First-principles data

Q: What does r²SCAN give for Ca4Ag3 (R-3m)?
A: The Im ε$_{inter}$ at ħω = 0.5 eV is 89, the Im ε$_{inter}$ at ħω = 0.75 eV is 62, the Im ε$_{inter}$ at ħω = 1 eV is 34, the Im ε$_{inter}$ at ħω = 1.25 eV is 15, the Im ε$_{inter}$ at ħω = 1.5 eV is 9.2 and the Im ε$_{inter}$ at ħω = 2 eV is 4.7.